Simulation summary

## LiMgGa$_2$Br$_5$ (lithium magnesium gallium bromide) (space group Cmc2$_1$, no. 36)
r2SCAN+rVV10 results
electron mass (along a): 0.48 m_e
electron mass (along c): 0.52 m_e
electron mass (along b): 5.0 m_e